DFT results

At the r2SCAN+rVV10 level, Sb substituting for Sn (site 1 of 3) in Sn5Te6 (C2/m) (1 in 15) shows a substitution energy E_sub of 0.32 eV. At the r2SCAN+D3(BJ) level, F_O in tetragonal Ba2O6SnZr (I4/mmm, No. 139) (1 in 18) (remark: doubtful) shows a substitution energy E_sub of 1.40 eV. At the DFT (PBEsol) level, Cu_Cd (site 3 of 3) in trigonal CdHgTe2 (P3m1, No. 156) (1 in 9) shows a substitution energy E_sub of 1.06 eV. At the r2SCAN+rVV10 level, Co substituting for Cd in Cu2CdSiS4 (Pmn21) (1 in 4) (remark: doubtful: it includes the strain energy of another functional's geometry) shows a substitution energy E_sub of 0.75 eV. According to r2SCAN+rVV10, P_Ge in rhombohedral As2GeTe4 (R-3m, No. 166) (1 in 4) (remark: doubtful) has a substitution energy E_sub of 1.09 eV. According to DFT (LDA), Li substituting for Ag in Nb6PtAg (Pm-3) (1 in 4) (remark: doubtful: it includes the strain energy of another functional's geometry) has a substitution energy E_sub of 0.53 eV. At the PET-OMAD-S (machine-learned potential) level, Ca_Mg in tetragonal MgMoRh2 (P4/mmm, No. 123) (1 in 8) shows a substitution energy E_sub of 0.90 eV. At the r2SCAN+D3(BJ)-ATM+SOC level, Lu_Ru in FeSi-type ruthenium monosilicide (P2_13, No. 198) (1 in 16) shows a substitution energy E_sub of 1.13 eV. According to hybrid DFT (HSE06), Sr_Lu in cubic Ba2LuO6W (Fm-3m, No. 225) (1 in 4) has a substitution energy E_sub of 1.46 eV. According to hybrid DFT (HSE06), P substituting for As in BaRh2GaAs (I4mm) (1 in 5) (remark: doubtful: it includes the strain energy of another functional's geometry) has a substitution energy E_sub of -0.45 eV. According to DFT (LDA), Te_B in triclinic As4BGa3 (P1, No. 1) (1 in 4) (remark: doubtful: it includes the strain energy of another functional's geometry) has a substitution energy E_sub of 0.87 eV. According to optB86b-vdW, Cl_S (3-fold site) in Chevrel-phase Mo3S4 (1 in 16) (remark: doubtful: it includes the strain energy of another functional's geometry) has a substitution energy E_sub of -0.45 eV.